Calculated properties

- NpAs2 (P4/nmm): PBEsol (remark: other calculations of this phase find no net moment) net moment 2.96 μB/formula unit